Computed values

Q: What does GGA-PBEsol give for the hafnium tungsten niobium silicide HfW2NbSi4 (Pmm2, no. 25)?
A: The unit-cell volume (8 atoms) is 123.3 Å³.

Task: estimate the GGA-PBEsol result for the indium vanadium carbide InVC2 (R3m, no. 160).
Answer: cell volume V (hexagonal axes, Z = 3) 163.5 Å³

Task: estimate the vdW-DF3-opt1 result for the potassium indium hydride K2InH5 (P4/mmm, no. 123).
Answer: volume of the conventional unit cell 136.0 Å³ and number of formula units Z 1

Task: estimate the r2SCAN meta-GGA result for the Ca-Cu-Ga compound Ca4Cu2Ga3 (C2/m, no. 12).
Answer: volume of the conventional unit cell (Z = 2) 421.4 Å³

Q: What does GGA-PBEsol give for the Li-Ir-Ga compound Li2IrGa (F-43m, no. 216)?
A: The volume of the unit cell is 210.7 Å³, the number of formula units Z is 4 and the volume per atom is 13.17 Å³.

Task: estimate the r2SCAN meta-GGA result for NbSb2Si2Ti (P4mm, no. 99).
Answer: unit-cell volume (Z = 1) 108.5 Å³ and volume per atom 18.08 Å³

Q: What does r2SCAN meta-GGA give for the Rb-Au-In compound RbAu2In5 (Immm, no. 71)?
A: The conventional cell volume (16 atoms) is 419.0 Å³.

Task: estimate the GGA-PBEsol result for C3Ge2PbSi4 (P3m1, no. 156).
Answer: cell volume (10 atoms) 149.7 Å³ and volume per atom 14.97 Å³

Q: What does PBEsol+D3 give for Cl2O4Sr (Ccce, no. 68)?
A: The volume of the conventional unit cell (28 atoms) is 426.7 Å³ and the volume per atom is 15.24 Å³.

Task: estimate the DFT-LDA result for the lithium silver hydride LiAgH2 (Pmn2_1, no. 31).
Answer: volume of the unit cell 76.99 Å³ and number of formula units Z 2

Q: What does DFT-LDA give for Cd4S3Se (Pm, no. 6)?
A: The volume of the conventional unit cell is 391.1 Å³, the number of atoms in the cell is 16 and the volume per atom is 24.44 Å³.

Task: estimate the HISS result for the manganese chromium boride MnCrB2 (Amm2, no. 38).
Answer: unit cell volume (8 atoms) 70.31 Å³

Task: estimate the r2SCAN meta-GGA result for the Mn-Ir-Zn-Ga compound Mn2Ir4ZnGa (P4/mmm, no. 123).
Answer: volume of the conventional unit cell (8 atoms) 109.8 Å³

Q: What does r2SCAN meta-GGA give for TaNb2P3 (Immm)?
A: The unit cell volume is 195.1 Å³ and the number of atoms in the cell is 12.

Task: estimate the PET-OMAD-S (machine-learned potential) result for the mercury zinc sulfide HgZnS2 (Cm, no. 8).
Answer: unit cell volume 529.5 Å³ and number of atoms in the cell 24

Q: What does GGA-PBEsol give for the gallium scandium nitride Ga5Sc3N8 (P3m1, no. 156)?
A: The cell volume is 198.6 Å³, the number of formula units Z is 1 and the volume per atom is 12.41 Å³.

Task: estimate the r2SCAN meta-GGA result for the zirconium manganese arsenide ZrMn2As2 (I4/mmm, no. 139).
Answer: unit cell volume (Z = 2) 166.0 Å³ and volume per atom 16.60 Å³

Q: What does r2SCAN meta-GGA give for C2Li2SiZn (I-42d, no. 122)?
A: The volume of the conventional unit cell is 223.4 Å³ and the number of formula units Z is 4.

Q: What does GGA-PBEsol give for Cu2GaInSe2Te2 (C2, no. 5)?
A: The unit-cell volume is 407.3 Å³ and the number of formula units Z is 2.

Q: What does r2SCAN meta-GGA give for manganese selenide (Cmc2_1, no. 36)?
A: The conventional cell volume (8 atoms) is 200.1 Å³.

Q: What does HSE06 hybrid DFT give for the La-Co-Ga compound La2Co2Ga (R-3m, no. 166)?
A: The cell volume (hexagonal axes, Z = 3) is 398.6 Å³.

Q: What does BEEF-vdW give for the manganese cobalt iridium silicide Mn3CoIr2Si6 (C2/m, no. 12)?
A: The volume of the unit cell is 281.4 Å³, the number of atoms in the cell is 24 and the volume per atom is 11.73 Å³.

Task: estimate the DFT-LDA result for SSb2Te2 (P2/m, no. 10).
Answer: volume of the unit cell (10 atoms) 282.3 Å³ and volume per atom 28.23 Å³

Q: What does r2SCAN meta-GGA give for SrIr2Ge2 (I4/mmm)?
A: The volume of the conventional unit cell (Z = 2) is 190.4 Å³.

Q: What does r2SCAN meta-GGA give for ScNbAs2 (I41/amd)?
A: The volume of the conventional unit cell (Z = 4) is 304.3 Å³ and the volume per atom is 19.02 Å³.

Task: estimate the GGA-PBE result for AsO10PSb2 (C2, no. 5).
Answer: cell volume V 377.5 Å³ and number of atoms in the cell 28

Task: estimate the r2SCAN meta-GGA result for Ba10InGa (I4/mmm).
Answer: volume of the conventional unit cell 1347 Å³, number of formula units Z 2 and volume per atom 56.14 Å³

Task: estimate the DFT-LDA result for fluorite-type strontium chloride (Fm-3m, no. 225).
Answer: volume of the conventional unit cell (Z = 4) 314.2 Å³

Task: estimate the MEAM (force field) result for CoAl2 (P-3m1) (remark: doubtful: it relaxed to a cell whose proportions differ from the given one's by over 8%).
Answer: volume of the conventional unit cell (3 atoms) 41.71 Å³ and volume per atom 13.90 Å³

Q: What does PET-MAD-S 1.6 (machine-learned potential) give for PdSeI2 (P-1)?
A: The cell volume (8 atoms) is 252.7 Å³.

Task: estimate the r2SCAN meta-GGA result for LiTiRuAs (F-43m).
Answer: cell volume V (16 atoms) 216.3 Å³

Q: What does r2SCAN+U+rVV10 give for CrF2 (P21/c)?
A: The cell volume V (6 atoms) is 76.92 Å³.